formula & space group & theory & enthalpy of mixing ΔH$_{mix}$ from the F-43m end members BeTe and BeS [meV per atom] \\
\hline
Be$_{2}$TeS & P-4m2 & PET-OMAD-S (machine-learned potential) & 101.0 \\